DFT-HSE06 predicts that Al2Zn3Pd2 (C2/m, No. 12) (remark: doubtful: it includes the strain energy of another functional's geometry) has a formation energy of -0.6 eV per atom.
DFT-r2SCAN gives Sn3HfS6Se2 (P3m1, No. 156) (remark: doubtful: it includes the strain energy of another functional's geometry) a formation energy of -0.8 eV per atom.
r2SCAN+U gives MoFeLaCaO6 (Pc, No. 7) a formation energy of -2.7 eV per atom.
DFT-PBEsol predicts that In3Au3Pd4Ni2 (P3m1, No. 156) has a formation energy of -0.2 eV per atom.
DFT-r2SCAN predicts that Cu2CaO2 (I41/amd, No. 141) has a formation energy of -1.5 eV per atom.
DFT-PBEsol gives AlZnNi3Y (P2/m, No. 10) a formation energy of -0.5 eV per atom.
MS0 predicts that Al5Ti4Sc (P4/mmm, No. 123) (remark: doubtful: it includes the strain energy of another functional's geometry) has a formation energy of -0.4 eV per atom.
DFT-r2SCAN predicts that In2NiSr6 (P-62m, No. 189) has a formation energy of -0.2 eV per atom.